Calculations on Pd5NiMn2 (I4/mmm, tetragonal) with DFT (r2SCAN) yield a ρλ along the worst axis of 9.96 ×10⁻¹⁶ Ω m² and a current spin polarization of 34 %.
Calculations on In2ZnBa3 (Cmmm, orthorhombic) with DFT (r2SCAN) yield a ρλ along the worst axis of 25.2 ×10⁻¹⁶ Ω m².
With DFT (r2SCAN), we obtain for ordered AgGa2.5Al2.5 (C2/m, monoclinic) a ρλ along the worst axis of 13.3 ×10⁻¹⁶ Ω m².
Calculations on Ba8RhPtAu2 (P2/m) with DFT (r2SCAN) yield a ρλ along the worst axis of 59.4 ×10⁻¹⁶ Ω m².
Calculations on PdCoLaGe2 (I-4m2, tetragonal) with DFT (r2SCAN) yield a ρλ along the worst axis of 30.0 ×10⁻¹⁶ Ω m².
With DFT (r2SCAN), we obtain for InAu14Pt (Amm2, orthorhombic) a ρλ along the worst axis of 15.5 ×10⁻¹⁶ Ω m².
Calculations on Ni3Rh2Pt4 (C2/m) with DFT (r2SCAN) yield a ρλ along the worst axis of 11.9 ×10⁻¹⁶ Ω m² and a current spin polarization of -1 %.
Calculations on Ga5Zn2 (R-3m, rhombohedral) with DFT (r2SCAN) yield a ρλ along the worst axis of 8.03 ×10⁻¹⁶ Ω m².
With DFT (r2SCAN), we obtain for VRh4Zn2In (P4/mmm) a ρλ along the worst axis of 26.2 ×10⁻¹⁶ Ω m².
With DFT (r2SCAN), we obtain for Sc3Co2Ge3 (Cmcm) a ρλ along the worst axis of 108 ×10⁻¹⁶ Ω m².
With DFT (r2SCAN), we obtain for Ni15Fe2Y2 (R-3m, rhombohedral) a ρλ along the worst axis of 16.4 ×10⁻¹⁶ Ω m² and a current spin polarization of 60 %.
Calculations on Zr2Se (P63/mmc) with DFT (r2SCAN) yield a ρλ along the worst axis of 47.3 ×10⁻¹⁶ Ω m².
With DFT (r2SCAN), we obtain for Ni9MgSb2 (P4/mmm, tetragonal) a ρλ along the worst axis of 88.1 ×10⁻¹⁶ Ω m² and a current spin polarization of 32 %.
With DFT (r2SCAN), we obtain for Ni14SiP (P4/mmm, tetragonal) a ρλ along the worst axis of 11.1 ×10⁻¹⁶ Ω m² and a current spin polarization of 38 %.
Calculations on Zn2Pd8Zr (C2/m, monoclinic) with DFT (r2SCAN) yield a ρλ along the worst axis of 21.6 ×10⁻¹⁶ Ω m².
With DFT (r2SCAN), we obtain for In6MgSc (P4/mmm, tetragonal) a ρλ along the worst axis of 10.8 ×10⁻¹⁶ Ω m².
With r²SCAN+rVV10, we obtain for La4PS3 (I4/mmm, tetragonal) a ρλ along the worst axis of 17.6 ×10⁻¹⁶ Ω m².
Calculations on Mn2FePt (I-4m2) with DFT (r2SCAN) yield a ρλ along the worst axis of 14.4 ×10⁻¹⁶ Ω m² and a current spin polarization of 5 %.
Calculations on RuTa3 (Immm, orthorhombic) with DFT (r2SCAN) yield a ρλ along the worst axis of 15.0 ×10⁻¹⁶ Ω m².
With DFT (r2SCAN), we obtain for Pd7LaP2 (I4/mmm, tetragonal) a ρλ along the worst axis of 29.8 ×10⁻¹⁶ Ω m².
Calculations on V2Mo3Cr (Cmmm) with DFT (r2SCAN) yield a ρλ along the worst axis of 7.98 ×10⁻¹⁶ Ω m².
With DFT (r2SCAN), we obtain for AuRb5O (C2/c, monoclinic) a ρλ along the worst axis of 109 ×10⁻¹⁶ Ω m².
With DFT (r2SCAN), we obtain for NiFeYSi2 (I-4m2, tetragonal) a ρλ along the worst axis of 18.3 ×10⁻¹⁶ Ω m².
With DFT (r2SCAN), we obtain for Ti10GeBi6 (P-31m) a ρλ along the worst axis of 38.0 ×10⁻¹⁶ Ω m² and a current spin polarization of -4 %.
With DFT (r2SCAN), we obtain for TaPdPt3 (C2/c) a ρλ along the worst axis of 19.5 ×10⁻¹⁶ Ω m².
With DFT (r2SCAN), we obtain for ZrY2P3 (I4/mmm, tetragonal) a ρλ along the worst axis of 21.0 ×10⁻¹⁶ Ω m².
With DFT (r2SCAN), we obtain for MnTaB4 (P6/mmm, hexagonal) a ρλ along the worst axis of 10.1 ×10⁻¹⁶ Ω m² and a current spin polarization of -32 %.
Calculations on SnY2Se (I41/amd, tetragonal) with r²SCAN+rVV10 yield a ρλ along the worst axis of 63.0 ×10⁻¹⁶ Ω m².
With DFT (r2SCAN), we obtain for EuPdI4O12 (P1, triclinic) a ρλ along the worst axis of 648 ×10⁻¹⁶ Ω m² and a current spin polarization of 100 %.
With DFT (r2SCAN), we obtain for Mo6VNb (Amm2, orthorhombic) a ρλ along the worst axis of 8.68 ×10⁻¹⁶ Ω m².
With DFT (r2SCAN), we obtain for La3Sr (P4/mmm, tetragonal) a ρλ along the worst axis of 44.9 ×10⁻¹⁶ Ω m².
Calculations on BaPdAg2In4 (R-3m) with DFT (r2SCAN) yield a ρλ along the worst axis of 65.4 ×10⁻¹⁶ Ω m².